DFT results

* C₆H₁₀O₆ in C2: evGW0@r2SCAN theoretical smallest direct gap 8.643 eV